Na2Ag2USe4 (C2/m) by r2SCAN meta-GGA → μ_U 2.06 Bohr magnetons
Co5 Pt6 V1 (Immm) by r2SCAN meta-GGA → Drude plasma energy ħΩ_p 4.30 eV, Fermi velocity vF (rms) 4.54 ×10⁵ m/s, ρλ 15.0 ×10⁻¹⁶ Ω m², min. plasma freq. 4.03 eV, maximum plasma energy ħω_p 4.48 eV, ρλ product along the best axis 13.3 ×10⁻¹⁶ Ω m²
Be1 H1 Sb1 Sr1 (P3m1), uniaxial strain ∥ [0001]: -1.5% by SOGGA11 → total energy per atom referenced to zero strain 0.988 meV atom⁻¹, uniaxial stress (tension positive) -0.960 GPa
gamma'-MoC (P63/mmc), on the lattice of MoN by DFT (PBEsol) → density of electronic states g(E) within roughly 0.2 eV on either side of the Fermi level 0.326 states/eV per atom